Crystal  Symmetry  System  Theory  Remark  Electron work function [eV]
CoPtTe4  #10  (101) slab, top layer Te, then Co  r2SCAN+rVV10  -  4.98
Mo2Zn9Ga3  #164  (11-20) slab  r²SCAN  -  4.35
HfTeHI  #160  nanosheet, N = 3 layers  LDA  doubtful  2.66
ordered Mn2Ga0.5Al0.5C  #187  (10-10) slab, top layer Al (out of Mn2Al), then 2 Mn (out of Mn2Ga) and 2 C  r²SCAN  -  4.43
ScMg3Au2  Pmc21  (011) surface, ending in half a plane of Mg over Au and Mg  r²SCAN  -  3.47
Nb4As3N  P63/mmc  (10-10) surface  r²SCAN  -  4.53
Pt3Al  Pm-3m  (311) surface, 5.8 Å film  r2SCAN+rVV10  doubtful: the cells may differ in a second way, such as a distortion that only some of them made, so their differences needn't come from the stated change  5.19
pyrite-type platinum pernitride  -  (110) slab, top layer N, then Pt (out of Pt2N2) and N  r²SCAN  -  4.57
HgIn2Te2  P21/m  (001) surface, ending in Te over In  r2SCAN+rVV10  -  4.45
SrAuZn3  #107  (101) slab, top layer a half-occupied layer of Sr, then Zn and Au  r²SCAN  -  2.86
La2InGe2  #127  (201) slab  r²SCAN  -  3.35
CrFe6Ge  #123  (001) slab, top layer 2 Fe, then CrFe  r²SCAN  -  3.97
ZrNbCo2  #11  (10-1) slab, top layer Co, then Zr  r²SCAN  -  3.77
Nb10Ge7  #162  (10-12) slab  r²SCAN  -  3.86
TaW7  #123  (100) slab, top layer 4 W, then TaW3  r²SCAN  -  4.82
Mg4In3  #176  (0001) slab, 13.2 Å thick film  HSE06  -  3.69